First-principles data

[r2SCAN+rVV10] body-centered cubic Na (111)/A15 Nb3Te (110) junction, lattice match 4: separation work = 1.27 J/m^2, minimum interfacial distance = 3.12 Å, contact potential difference = -0.884 eV
[r2SCAN+rVV10] Pb(111) on Si-ended La2SiO5(010) (X1 oxyorthosilicate structure) (remark: this method failed a lab check: a work of adhesion's change between two substrates): ideal work of separation (W_sep) = 0.44 J/m^2, adhesion work (no more than twice the surface energy of the metal) = 0.44 J/m^2, equilibrium wetting angle θ_eq = 93 degrees
[r2SCAN+rVV10] R-3c Al6Ge5(10-11) on I-42d MgSiAs2(100): separation work = 1.38 J/m^2, minimum interfacial distance = 2.33 Å, interface dipole = 0.21 eV
[r2SCAN+rVV10] hexagonal MgB2 (0001)/hexagonal Ti2AlC (0001) junction: separation work = 8.51 J/m^2, minimum interfacial distance = 2.39 Å, contact potential difference = 1.21 eV
[r2SCAN+rVV10] tetragonal Ni3P (110)/hexagonal Tc (10-11) junction: separation work = 3.98 J/m^2, minimum interfacial distance = 2.32 Å, contact potential difference = 0.00 eV
[r2SCAN+rVV10] rhombohedral RbTmO2 (10-14)/monoclinic LuTaO4 (010) junction: separation work = 0.907 J/m^2, minimum interfacial distance = 2.12 Å, interface dipole = -2.35 eV
[r2SCAN+rVV10] I4/m Ba2CaWO6(112) on R-3m Ba2NF(10-14): separation work = 1.05 J/m^2, minimum interfacial distance = 2.56 Å, interface dipole = 1.38 eV
[r2SCAN+rVV10] cubic Sr3SnO (100)/orthorhombic Nb3B4 (001) junction: separation work = 1.98 J/m^2, minimum interfacial distance = 2.82 Å, contact potential difference = -0.645 eV
[r2SCAN+rVV10] interface between Ga (010) and rock salt-structured NbN (001): ideal work of separation (W_sep) = 1.56 J/m^2, adhesion work (no more than twice the surface energy of the metal) = 1.56 J/m^2, equilibrium wetting angle θ_eq = 80 degrees, interlayer distance at the interface = 2.48 Å
[r2SCAN+rVV10] Pnma PbBr2(001) on F-43m GaAs(111)A, fit 2: separation work = 0.406 J/m^2, minimum interfacial distance = 2.50 Å, interface dipole = 0.264 eV
[r2SCAN+rVV10] orthorhombic Au2O3 (100)/monoclinic La2SiO5 (010) junction: separation work = 1.65 J/m^2, minimum interfacial distance = 1.95 Å, interface dipole = 1.02 eV
[r2SCAN+rVV10] bct In (001)/hexagonal La10Si8O3 (10-10) junction: separation work = 1.61 J/m^2, minimum interfacial distance = 2.71 Å, contact potential difference = 1.14 eV
[r2SCAN+rVV10] cubic CaS (100)/tetragonal MgF2 (100) junction: separation work = 0.40 J/m^2, minimum interfacial distance = 2.26 Å, interface dipole = -0.97 eV
[r2SCAN+rVV10] face-centered cubic Au (100)/orthorhombic SrHfO3 (010) junction (remark: this method failed a lab check: work of separation): separation work = 1.17 J/m^2
[r2SCAN+rVV10] Pt(111) on PtCoO2(01−12) (delafossite structure): ideal work of separation (W_sep) = 2.37 J/m^2, adhesion work (no more than twice the surface energy of the metal) = 2.37 J/m^2, equilibrium wetting angle θ_eq = 83 degrees, interlayer distance at the interface = 1.90 Å
[r2SCAN+rVV10] cubic ScPd3 (111)/rhombohedral Cs2O (0001) junction (remark: this method failed a lab check: work of separation): separation work = 0.64 J/m^2
[r2SCAN+rVV10] cubic TiIr3 (100)/tetragonal ZrH2 (101) junction: separation work = 4.35 J/m^2, minimum interfacial distance = 1.79 Å, contact potential difference = 1.38 eV
[r2SCAN+rVV10] A15 Nb3Te (100)/body-centered cubic Ta (100) junction: separation work = 4.15 J/m^2, minimum interfacial distance = 2.54 Å, contact potential difference = -0.14 eV
[r2SCAN+rVV10] B1 LiF (100)/cubic InP (110) junction: separation work = 0.224 J/m^2, minimum interfacial distance = 2.32 Å, interface dipole = -1.32 eV
[r2SCAN+rVV10] cubic CaSe (100)/tetragonal BaZrN2 (001) junction: separation work = 1.03 J/m^2, minimum interfacial distance = 2.79 Å, interface dipole = 2.40 eV
[r2SCAN+rVV10] tetragonal SrO2 (001)/tetragonal TeO2 (100) junction: separation work = 0.54 J/m^2, minimum interfacial distance = 2.42 Å, interface dipole = 0.49 eV
[r2SCAN+rVV10] NiAl(110) on Zr-ended SrZrO3(101) (orthorhombic perovskite structure) (remark: this method failed a lab check: a work of adhesion's change between two substrates): ideal work of separation (W_sep) = 1.47 J/m^2, adhesion work (no more than twice the surface energy of the metal) = 1.47 J/m^2, equilibrium wetting angle θ_eq = 105 degrees
[r2SCAN+rVV10] orthorhombic Bi2MoO6 (100)/monoclinic La2Si2O7 (011) junction: separation work = 1.22 J/m^2, minimum interfacial distance = 2.10 Å, interface dipole = 1.80 eV
[r2SCAN+rVV10] P6/mmm YB2(10-11) on P63/mmc Ru(0001): separation work = 3.82 J/m^2, minimum interfacial distance = 2.23 Å, contact potential difference = -1.87 eV